| formula | symmetry | system | functional | remark | result |
|---|---|---|---|---|---|
| vacancy-ordered double perovskite Cs2TeBr6 | Fm-3m | - | r2SCAN | - | softest optical mode frequency at q = 0 (negative if unstable) 29.60 1/cm |
| monoclinic Cd3ZnS2Te2 | Cm, monoclinic | - | PBEsol | - | softest optical mode frequency at q = 0 (negative if unstable) 29.06 1/cm |
| monoclinic Sr2CAs2ClBr | Cm, monoclinic | -1% uniaxial strain parallel to [010] | PBEsol | - | softest optical mode frequency at q = 0 (negative if unstable) 33.68 1/cm |
| monoclinic Ga3Tl2P3S3 | Pm, monoclinic | at the lattice parameters of Tl2In3P3S3 | PET-OMAD-S+D3(BJ) (machine-learned potential) | - | softest optical mode frequency at q = 0 (negative if unstable) 33.14 1/cm |
| tetragonal Fe2BaPAs | I4mm, tetragonal | under uniaxial strain of +1.5% in the [100] direction, other dimensions fixed | PET-OMat-S (machine-learned potential) | - | softest optical mode frequency at q = 0 (negative if unstable) 88.09 1/cm |
| TiAg2 | P4/nmm | - | LDA | - | softest optical mode frequency at q = 0 (negative if unstable) 78.17 1/cm |
| tetragonal CdAs2 | I4122, tetragonal | +0.8% uniaxial strain parallel to [001] | r2SCAN | - | softest optical mode frequency at q = 0 (negative if unstable) 51.65 1/cm |
| tetragonal Hf4AlN4 | I4/m, tetragonal | under 8 GPa pressure | r2SCAN | - | softest optical mode frequency at q = 0 (negative if unstable) 121.1 1/cm |
| chalcopyrite CuGaTe2 | I-42d | +3% uniaxial strain along [110] | r2SCAN | - | softest optical mode frequency at q = 0 (negative if unstable) 59.67 1/cm |
| trigonal RuNb2 | P-3m1, trigonal | under 2 GPa pressure | HISS | - | softest optical mode frequency at q = 0 (negative if unstable) 197.3 1/cm |
| tetragonal AgCoBa2C | P4/mmm, tetragonal | under 1.5 GPa pressure | PBEsol | - | softest optical mode frequency at q = 0 (negative if unstable) 15.41 1/cm |
| MgCd2HgSe4 | P3m1 | - | r2SCAN | - | softest optical mode frequency at q = 0 (negative if unstable) 21.90 1/cm; Tr(κL)/3 at 300 K 2.147 W m-1 K-1; phonon thermal conductivity κph in the plane normal to c at 300 K 2.605 W m-1 K-1; κph ∥ c at 300 K 1.230 W m-1 K-1; mean phonon thermal conductivity κph at 300 K, excluding phonon-isotope scattering 2.199 W m-1 K-1 |
| tetragonal Al4Ga3InSr2Ba2 | I4mm, tetragonal | - | r2SCAN | - | softest optical mode frequency at q = 0 (negative if unstable) 66.09 1/cm |
| trigonal ordered InP0.25Sb0.75 | P3m1, trigonal | - | HSE06 | - | softest optical mode frequency at q = 0 (negative if unstable) 30.77 1/cm |
| hexagonal Al2GaN3 | P63mc, hexagonal | - | PBEsol | - | softest optical mode frequency at q = 0 (negative if unstable) 87.91 1/cm; Tr(κL)/3 at 300 K 149.8 W m-1 K-1; phonon thermal conductivity κph in the plane normal to c at 300 K 180.7 W m-1 K-1; κph ∥ c at 300 K 87.82 W m-1 K-1; mean phonon thermal conductivity κph at 300 K, excluding phonon-isotope scattering 156.9 W m-1 K-1 |
| cubic Co3Si | Pm-3m, cubic | +0.75% (111) biaxial strain | r2SCAN | - | softest optical mode frequency at q = 0 (negative if unstable) 190.1 1/cm |
| cubic Laves phase Cr2Nb | - | +1.2% uniaxial strain parallel to [110] | HSE06 | doubtful: this method may have relaxed the cell to another structure than the given one | softest optical mode frequency at q = 0 (negative if unstable) 188.6 1/cm |
| tetragonal WV2 | I4/mmm, tetragonal | - | HISS | - | softest optical mode frequency at q = 0 (negative if unstable) 192.3 1/cm |
| rhombohedral PbFeF6 | R-3, rhombohedral | - | PET-OMat-S (machine-learned potential) | - | softest optical mode frequency at q = 0 (negative if unstable) 77.24 1/cm |
| trigonal AlMo3CN | P-3m1, trigonal | - | PBEsol | - | softest optical mode frequency at q = 0 (negative if unstable) -77.63 1/cm |
| trigonal Pt2ZrS2Se4 | P3m1, trigonal | +3% [11-20]/[1-100] shear strain | r2SCAN+D3(BJ) | - | softest optical mode frequency at q = 0 (negative if unstable) 23.84 1/cm |
| tetragonal Cu2Ag3V | P4/mmm, tetragonal | - | PET-MAD-S 1.6 (machine-learned potential) | not the ground state | softest optical mode frequency at q = 0 (negative if unstable) 69.03 1/cm |
| orthorhombic Sn3Rh3Zr3Li2Na | Imm2, orthorhombic | under 12 GPa pressure | PBEsol | - | softest optical mode frequency at q = 0 (negative if unstable) 108.7 1/cm |
| rhombohedral PbCu2GeCl6 | R-3, rhombohedral | - | r2SCAN | - | softest optical mode frequency at q = 0 (negative if unstable) -25.56 1/cm |
| TaPt2 | Cmcm | +1.5% shear strain between [001] and [100] | PET-MAD-S 1.6 (machine-learned potential) | - | softest optical mode frequency at q = 0 (negative if unstable) 59.38 1/cm |
| orthorhombic TaLaO4 | - | - | HSE06 | - | softest optical mode frequency at q = 0 (negative if unstable) 57.11 1/cm |
| cubic ZrCaF6 | - | - | PBEsol | - | softest optical mode frequency at q = 0 (negative if unstable) 30.44 1/cm |
| tetragonal AuLiBa2O4 | P4/mmm, tetragonal | - | SevenNet-l3i5 (machine-learned potential) | - | softest optical mode frequency at q = 0 (negative if unstable) 66.41 1/cm |
| tetragonal Y2O2ClBr | P4mm, tetragonal | - | MACE-MPA-0 (machine-learned potential) | doubtful: it relaxed to a cell whose proportions differ from the given one's by over 8% | softest optical mode frequency at q = 0 (negative if unstable) 45.59 1/cm |
| tetragonal PtTa7 | I4/mmm, tetragonal | -0.5% uniaxial strain parallel to [100] | PBEsol | - | softest optical mode frequency at q = 0 (negative if unstable) 104.5 1/cm |
| trigonal Ru3Zr2Hf | P-3m1, trigonal | - | PBEsol | - | softest optical mode frequency at q = 0 (negative if unstable) 84.75 1/cm |
| tetragonal Ga4YN5 | I4/m, tetragonal | - | PET-OMAD-S+D3(BJ) (machine-learned potential) | - | softest optical mode frequency at q = 0 (negative if unstable) -239.3 1/cm |